First-principles data

S in an interstitial position in Hf2BBi (space group P6_3/mmc, no. 194) was studied in DFT (r2SCAN), where its binding energy of a single interstitial S atom equals -1.06 eV, its change in cell volume induced by one extra sulfur atom equals 25.3 Å³ and its net spin moment change of the simulation cell after inserting one sulfur atom equals 0.00 Bohr magnetons.